DFT results

Task: estimate the r2SCAN+rVV10 result for orthorhombic Zr₃Te₇ (Pmmn, orthorhombic).
Answer: volume of the conventional unit cell 632.0 Å³ and number of formula units Z 2

Task: estimate the DFT-r2SCAN result for rhombohedral Ag₂Cl₃ (R-3c, rhombohedral).
Answer: volume of the conventional unit cell (hexagonal axes) 686.2 Å³ and number of formula units Z 6

Q: What does r2SCAN+rVV10 give for rhombohedral gallium monotelluride (R-3m, rhombohedral)?
A: The volume of the conventional unit cell (hexagonal axes) is 364.8 Å³ and the number of atoms in the cell is 12.

Task: estimate the PET-MAD-S 1.6 (machine-learned potential) result for tetragonal GaAl₄P₅ (I-4, tetragonal).
Answer: volume of the conventional unit cell 409.4 Å³ and number of atoms in the cell 20

Task: estimate the DFT-r2SCAN result for orthorhombic CsCu₂Cl₃ (Cmcm, orthorhombic).
Answer: volume of the conventional unit cell (Z = 4) 630.5 Å³

Task: estimate the r2SCAN+U result for orthorhombic Cu₃GeO₄ (Pmn2₁, orthorhombic).
Answer: volume of the conventional unit cell (16 atoms) 184.8 Å³ and volume per atom 11.55 Å³

Task: estimate the r2SCAN+D4 result for C2H8N4O3 (P21/c).
Answer: volume of the conventional unit cell 568.6 Å³ and number of formula units Z 4

Q: What does DFT-r2SCAN give for hexagonal Sc₂Al (P6₃/mmc, hexagonal)?
A: The volume of the conventional unit cell (6 atoms) is 127.7 Å³ and the volume per atom is 21.29 Å³.

Q: What does MACE-MPA-0 (machine-learned potential) give for rhombohedral molybdenum (R-3m, rhombohedral)?
A: The volume of the conventional unit cell (hexagonal axes, 3 atoms) is 46.94 Å³.

Task: estimate the SevenNet-0 (machine-learned potential) result for tetragonal KNi₂Se₂ (I4/mmm, tetragonal).
Answer: volume of the conventional unit cell 209.1 Å³, number of formula units Z 2 and volume per atom 20.91 Å³

Q: What does DFT-r2SCAN give for trigonal Mg₄Zn₂Se₅Te (P3m1, trigonal)?
A: The volume of the conventional unit cell is 313.0 Å³ and the number of atoms in the cell is 12.

Task: estimate the SevenNet-0 (machine-learned potential) result for hexagonal MgCuO₂ (P-6m2, hexagonal).
Answer: volume of the conventional unit cell 45.14 Å³, number of atoms in the cell 4 and volume per atom 11.28 Å³